DFT results

Compound, Space group, Theory, Absorption of a small sphere in water (400 to 700 nm) [μm²/μm³], Absorption of a small sphere in water (700 to 1350 nm) [μm²/μm³]
Ag6Au, "R-3m, rhombohedral", r2SCAN, 47, 0.51
LaPd4Se2, "P4_2/mnm, tetragonal", r2SCAN, 16, 4.0
Ti2Pt2Zn, P4/mbm, r2SCAN, 15, 4.1
Sc3MgPd4, "I4/mmm, tetragonal", r2SCAN, 33, 4.1
VNi2B4, "Immm, orthorhombic", r2SCAN, 14, 4.9
PtAl4Ge, "P4/mmm, tetragonal", r2SCAN, 6.9, 7.6
LaGe3, "R-3m, rhombohedral", r2SCAN, 13, 3.7
Ta4GeC2As, P-6m2, r2SCAN, 13, 4.0
L12 Pt3In, -, r2SCAN, 12, 4.0
CoRh2, "P4/nmm, tetragonal", r2SCAN, 8.2, 1.9
NbNiB2, "Pnma, orthorhombic", r2SCAN, 14, 4.2
PdAuZnIn, "F-43m, cubic", r2SCAN, 27, 1.1
PtAu, "R-3m, rhombohedral", r2SCAN, 18, 3.0
HoPt, Pnma, r2SCAN, 16, 6.5
Zn6As5, R-3c, r2SCAN, 5.0, 5.5
Sc5Rh4Ga, "P4/mmm, tetragonal", r2SCAN, 20, 5.6
Ti10Sb6P, "P-31m, trigonal", r2SCAN, 16, 5.5
PtCu3, "I4/mmm, tetragonal", r2SCAN, 19, 4.7
Cu5Te2S2, "C2/m, monoclinic", r2SCAN, 14, 12
CaAu4Ga4, "P4_2/nmc, tetragonal", r2SCAN, 15, 3.5
Ba2PtCu, P21/m, r2SCAN, 20, 8.3
PdPtCu4, F-43m, r2SCAN, 15, 5.1
ordered Sr0.5Ca0.5Si, "Pmc2_1, orthorhombic", r2SCAN, 11, 5.2
Nb2VMo3, P4/mmm, r2SCAN, 11, 3.8
ScAgAu4, "C2/m, monoclinic", r2SCAN, 19, 6.1
Cm2SiAt2, P-3m1, r²SCAN+rVV10, 10, 6.6
V3WMn2, "P4/mmm, tetragonal", r2SCAN, 10, 3.6
Ni6Zn5Ge, Immm, r2SCAN, 24, 5.8
HfCo4Ir, "F-43m, cubic", r2SCAN, 12, 3.8
Ag2As2Se5, C2/m, r²SCAN+rVV10, 15, 6.9
Ti2AgAl, "P4/mmm, tetragonal", r2SCAN, 18, 7.0
LaNiZn2Ga, "P4/mmm, tetragonal", r2SCAN, 15, 4.5